{"formula": "CuK₂Cl₄", "sg": "P4/mmm", "xc": "WC", "remark": "not the ground state", "total magnetic moment [μB per formula unit]": 1.00}
{"formula": "Cs3CoO2", "sg": "Pnma", "xc": "r2SCAN+rVV10", "total magnetic moment per formula unit [μB]": 0.00}
{"formula": "Se₈IBr", "sg": "P1", "xc": "rev-vdW-DF2", "net moment [μB/formula unit]": 0.00}
{"formula": "Pb₂SiO₆", "sg": "C2/c", "xc": "r²SCAN", "net magnetic moment [μB/formula unit]": 0.00}